Simulation summary

* Zn₂SrRb₂S₄ (C2/m): r2SCAN+rVV10 ⟨V_Bader⟩(Rb) 28.2 Å3, ⟨V_Bader⟩(Sr) 18.1 Å3, ⟨V_Bader⟩(Zn) 13.4 Å3, ⟨V_Bader⟩(S) 32.7 Å3
* CdCu₂GeSeS₃ (Cm), vacant Cu site (Va_Cu), in the growth regime where the defect forms most readily: r2SCAN with HSE06 band edges formation energy E_f of the defect with charge 0 for a Fermi level at the top of the valence band 0.87 eV, formation energy E_f of the defect with charge -1 for a Fermi level at the top of the valence band 0.93 eV